Q: What does DFT (LDA) give for Cd₅Sr in P6/mmm, no. 191?
A: The unit-cell volume is 135.2 Å³ and the number of formula units Z is 1.

Q: What does DFT-PBEsol give for YFCl2 in C2/c?
A: The unit-cell volume is 320.4 Å³ and the number of atoms in the cell is 16.

Q: What does MACE-MPA-0 (machine-learned potential) give for AgAuPbO2 in C2/c?
A: The unit-cell volume is 371.5 Å³ and the number of atoms in the cell is 20.

Q: What does DFT-PBEsol give for MgNb3 in Pm-3m?
A: The unit-cell volume (4 atoms) is 71.19 Å³.

Q: What does DFT-PBEsol give for SnGe₅Si₁₀ in P1, no. 1?
A: The unit-cell volume (16 atoms) is 347.2 Å³ and the volume per atom is 21.70 Å³.

Q: What does r²SCAN+rVV10 give for TaPd2P2 in P-3m1?
A: The unit-cell volume is 77.80 Å³ and the number of formula units Z is 1.

Q: What does DFT-r2SCAN give for Pt₆ZrHf in P6₃/mmc, no. 194?
A: The unit-cell volume is 258.9 Å³, the number of formula units Z is 2 and the volume per atom is 16.18 Å³.

Task: estimate the DFT (LDA) result for IrPd3Si4 in Pm.
Answer: unit-cell volume 113.0 Å³ and number of formula units Z 1

Task: estimate the r²SCAN+rVV10 result for Rb₂SnO₆H₆ in R3̄, no. 148.
Answer: unit-cell volume (hexagonal axes, Z = 3) 496.8 Å³

Task: estimate the DFT-HSE06 result for Pb4SSe2Te in Cmmm.
Answer: unit-cell volume 477.8 Å³ and number of formula units Z 2

Q: What does r²SCAN+rVV10 give for Bi₂Tl₃O₄I₃ in P4/mmm, no. 123?
A: The unit-cell volume is 285.2 Å³, the number of atoms in the cell is 12 and the volume per atom is 23.77 Å³.

Q: What does r²SCAN+rVV10 give for In₄CsSb₅ in Pm, no. 6?
A: The unit-cell volume (20 atoms) is 754.6 Å³.

Q: What does DFT-r2SCAN give for wurtzite ZnSe?
A: The unit-cell volume is 91.21 Å³ and the number of atoms in the cell is 4.

Q: What does DFT-PBEsol give for WLuBa₂O₆ in Fm3̄m, no. 225?
A: The unit-cell volume (40 atoms) is 569.8 Å³.

Q: What does r²SCAN+rVV10 give for SnMgN₂ in P3m1, no. 156?
A: The unit-cell volume is 55.79 Å³, the number of atoms in the cell is 4 and the volume per atom is 13.95 Å³.

Task: estimate the MACE-MPA-0 (machine-learned potential) result for Zn₂Mg₃O₅ in R3̄m, no. 166.
Answer: unit-cell volume (hexagonal axes) 295.8 Å³ and number of atoms in the cell 30